Simulation summary

DFT (r2SCAN) predicts that Pr21Fe8C12Bi7 (Fm-3m, cubic) has an interband ε2 (0.5 eV) of 34, an interband ε2 (0.75 eV) of 24, an interband ε2 (1 eV) of 23, an interband ε2 (1.25 eV) of 17, an interband ε2 (1.5 eV) of 16 and an interband ε2 (2 eV) of 12.
DFT (PBEsol) gives Zr4V3CrAs4 (Pm, monoclinic) a volume of 16.0 Å³ per atom.
hybrid DFT (HSE06) predicts that WCo3In2 (P4/mmm, tetragonal) has an elastic constant C33 of 265.6 GPa, an elastic constant C44 of 103.8 GPa, a Poisson's ratio (Hill average) of 0.285, a longitudinal speed of sound in a polycrystal of 5.047 km/s, a transverse speed of sound in a polycrystal of 2.768 km/s and an elastic Debye temperature of 382.0 K.
DFT (PBEsol) gives K2HgSiSe4 (I-42m) a bulk modulus of 24 GPa.
DFT (r2SCAN) gives La2Pt4CuAl3 (P-4m2, tetragonal) a volume of 19.2 Å³ per atom.
hybrid DFT (HSE06) predicts that Sr2CuNpO6 (C2/m, monoclinic) has a theoretical band gap of 3.01 eV.
DFT (r2SCAN) predicts that the 155Gd Mössbauer spectrum of L21 GdCu2In has an isomer shift against a source in SmPd3 (Gd) of 0.42 mm/s and a quadrupole coupling (Gd) of -0.02 mm/s.
r²SCAN+rVV10 gives Sr3Sb2O (Cmcm, orthorhombic) (remark: metallic, and in good metals electrons carry most of the heat) a bulk over shear modulus of 1.69, a longitudinal sound speed of 3.89 km/s, a transverse sound speed of 2.24 km/s, a mean sound speed of 2.49 km/s, a Debye temperature of 240 K and a minimum lattice thermal conductivity of 0.49 W/(m K).
DFT (r2SCAN) gives Mn4GaC2As(11-20) (P-6m2, hexagonal) (thickness t = 7.3 Å) a density of states within about 0.2 eV of the Fermi level of 0.442 states/eV per atom, a spin polarisation near the Fermi level of -4.30 % and a largest spin moment on one atom of 2.964 μB.
r²SCAN+rVV10 gives V5Ru2Os(001) (I4/mmm, tetragonal) a surface energy of 3.32 J/m².
r²SCAN+U predicts that the (11-20) surface of Bi2NiTiO6 (R3) (ending in O over half a plane of O and O, from the bulk band edges) has a surface ionization energy of 6.17 eV.
DFT (r2SCAN) gives MgTiN2 (I41/amd) an energy above hull of 38 meV/atom, a cohesive energy of 5.52 eV/atom and a density of 4.29 g/cm³.